Simulation summary

Calculations on triclinic Zr6RuN (P-1, no. 2) with r²SCAN yield a first-neighbor distance r(Zr–N) of 2.20 Å and a first-neighbor distance r(Zr–Ru) of 2.60 Å.
Calculations on rhombohedral CsAg2YBr6 (R3, no. 146) with r2SCAN+rVV10 yield a first-neighbor distance r(Y–Br) of 2.80 Å, a first-neighbor distance r(Ag–Br) of 2.84 Å and a first-neighbor distance r(Cs–Br) of 3.46 Å.
With r2SCAN+rVV10, we obtain for triclinic C36H34N2 (P-1, no. 2) a first-neighbor distance r(C–H) of 1.08 Å, a first-neighbor distance r(C–N) of 1.38 Å and a closest C–C contact distance of 1.39 Å.
Calculations on Ac2PaNpN6 (P21/c) with r²SCAN yield a first-neighbor distance r(Np–N) of 2.09 Å, a first-neighbor distance r(Pa–N) of 2.23 Å and a first-neighbor distance r(Ac–N) of 2.63 Å.
With r²SCAN, we obtain for La4Mg5Ge6 (Cmc21) a closest Ge–Ge contact distance of 2.56 Å, a first-neighbor distance r(Mg–Ge) of 2.63 Å and a first-neighbor distance r(La–Ge) of 3.09 Å.
Calculations on Pd4Pt2Au3 (C2/m) with r²SCAN yield a first-neighbor distance r(Pd–Au) of 2.79 Å, a closest Pt–Pt contact distance of 2.79 Å and a first-neighbor distance r(Pd–Pt) of 2.80 Å.
Calculations on orthorhombic Ti6Pd5Al (Immm, no. 71) with r²SCAN yield a first-neighbor distance r(Pd–Al) of 2.72 Å, a first-neighbor distance r(Ti–Pd) of 2.75 Å and a closest Ti–Ti contact distance of 2.77 Å.
Calculations on monoclinic Cs3SmEr2S6 (C2/m, no. 12) with r2SCAN+rVV10 yield a first-neighbor distance r(Er–S) of 2.74 Å, a first-neighbor distance r(Sm–S) of 2.81 Å and a first-neighbor distance r(Cs–S) of 3.42 Å.
With r²SCAN, we obtain for CoRu3 (P63/mmc) a first-neighbor distance r(Co–Ru) of 2.57 Å.
With r²SCAN, we obtain for monoclinic Bi5O2S5 (C2/m, no. 12) a first-neighbor distance r(Bi–O) of 2.34 Å and a first-neighbor distance r(Bi–S) of 2.65 Å.
Calculations on rhombohedral Sc8P3Te4Se (R-3m, no. 166) with r²SCAN yield a first-neighbor distance r(Sc–P) of 2.61 Å, a first-neighbor distance r(Sc–Se) of 2.73 Å and a first-neighbor distance r(Sc–Te) of 2.92 Å.
Calculations on rhombohedral ordered Sr2NI0.5Br0.5 (R-3m, no. 166) with r2SCAN+rVV10 yield a first-neighbor distance r(Sr–N) of 2.64 Å, a first-neighbor distance r(Sr–Br) of 3.24 Å and a first-neighbor distance r(Sr–I) of 3.42 Å.
With r2SCAN+U, we obtain for triclinic CaCuHg2F8 (P-1, no. 2) a first-neighbor distance r(Cu–F) of 1.89 Å, a first-neighbor distance r(Hg–F) of 2.26 Å and a first-neighbor distance r(Ca–F) of 2.27 Å.
Calculations on tetragonal MnAu6Al (I4/mmm, no. 139) with r²SCAN yield a first-neighbor distance r(Au–Al) of 2.72 Å, a first-neighbor distance r(Mn–Au) of 2.72 Å and a closest Au–Au contact distance of 2.87 Å.
With r²SCAN, we obtain for rhombohedral Co2AgSn4 (R-3m, no. 166) a first-neighbor distance r(Co–Sn) of 2.59 Å and a first-neighbor distance r(Co–Ag) of 2.71 Å.
Calculations on triclinic LaNiC (P-1, no. 2) with r²SCAN yield a closest C–C contact distance of 1.31 Å, a first-neighbor distance r(Ni–C) of 1.83 Å and a first-neighbor distance r(La–Ni) of 2.68 Å.